Calculations on sodium antimonite (space group C2/c) with PBE0 yield a calculated bandgap of 3.00 eV.
With r2SCAN, we obtain for Hf₄CoCuP₂ (space group Pm) a calculated bandgap of 0.00 eV.
Calculations on ZrTaN₂ (space group Pmma) with HSEsol+SOC yield a calculated bandgap of 0.00 eV.
With DD-RSH-CAM+SOC, we obtain for Li₆YLuAs₄ (space group C2/m) (+2% biaxial strain in the (100) plane) a calculated bandgap of 0.57 eV.
With r2SCAN, we obtain for Sc₂Se (space group Cmcm) a calculated bandgap of 0.00 eV.
Calculations on InGa₂AlAsP₃ (space group Cm) with HSE06 yield a calculated bandgap of 1.93 eV.
With PBEsol, we obtain for YAuO2 (space group P63/mmc) (+1.5% uniaxial strain along [11-20]) a calculated bandgap of 2.55 eV.
Calculations on a configurationally random alloy of Cd₀.₂₅₇Hg₀.₇₄₃Te (space group F4̄3m) with HSE06 yield a calculated bandgap of 0.32 eV.
Calculations on TaNbB₄ (space group Immm) with HSEsol+SOC yield a calculated bandgap of 0.00 eV.
With r2SCAN+rVV10, we obtain for RbZnNpTe₃ (space group Cmcm) a calculated bandgap of 0.80 eV.
With HSE06, we obtain for CdH₂SBr₂ (space group Cmc2₁) a calculated bandgap of 3.96 eV.
Calculations on Li₄VCl₆F (space group R3m) with HSE06 yield a calculated bandgap of 2.94 eV.
With HSE06, we obtain for Sr₂RhIr₃Si₄ (space group P4̄m2) a calculated bandgap of 0.00 eV.
With r2SCAN, we obtain for Ca4ScAsS4 (space group P4/nmm) a calculated bandgap of 0.00 eV.
With HSE06, we obtain for KEr(SO4)2 (space group P21/c) (remark: 4f levels left out) a calculated bandgap of 8.01 eV.
With GW (G0W0 from r2SCAN), we obtain for BeZnHg₃Te₅ (space group Pm) (-3% biaxial strain in the (001) plane, other dimensions held) a calculated bandgap of 0.84 eV.
Calculations on a (010)-oriented La₃RuSn surface (space group P2₁/m) (7.2 Å film) with EV93 yield a calculated bandgap of 0.00 eV.
Calculations on BaGeS₃ (space group P2₁/c) with r2SCAN+rVV10 yield a calculated bandgap of 1.94 eV.
Calculations on AgScSe₂ (space group P3̄m1) with GW (G0W0 from r2SCAN) yield a calculated bandgap of 1.73 eV.
Calculations on Ni2MnV3(PO4)6 (space group P1) with HSE06 yield a calculated bandgap of 1.60 eV.
With r2SCAN, we obtain for CuZnGaSe₃ (space group Cm) (Cm order with 57% unlike pairs) a calculated bandgap of 0.00 eV.
With r2SCAN+rVV10, we obtain for MoO₂IBr (space group Cc) a calculated bandgap of 0.56 eV.
With B3LYP, we obtain for Pb₅GeTe₆ (space group C2/m) a calculated bandgap of 1.60 eV.
With LDA, we obtain for PtZnF₄ (space group I4̄) (remark: doubtful: it relaxed to a cell whose proportions differ from the given one's by over 8%) a calculated bandgap of 0.00 eV.
Calculations on MnCoGe (space group Pnma) (+1.12% shear strain between [100] and [001]) with PBEsol+DMFT yield a calculated bandgap of 0.00 eV.
With r2SCAN0, we obtain for Hg₃Sb₂BrCl (space group P1) a calculated bandgap of 1.27 eV.
With r2SCAN+U, we obtain for YAgNiF₆ (space group P3̄1c) a calculated bandgap of 3.28 eV.
With HSE06, we obtain for monoclinic praseodymium aluminum borate (remark: 4f levels left out) a calculated bandgap of 6.83 eV.
Calculations on a (100)-oriented MgLaPd₂Al surface (space group P4/nmm) (10.7 Å film) with HISS yield a calculated bandgap of 0.00 eV.
Calculations on Pd₂Pt₈Ge (space group C2/m) with HSE06 yield a calculated bandgap of 0.00 eV.
With M08-SO, we obtain for Cd₄Te₃S (space group Amm2) a calculated bandgap of 2.67 eV.
With HSE06, we obtain for Ni₂(OH)₃Cl (space group R3̄m) a calculated bandgap of 4.12 eV.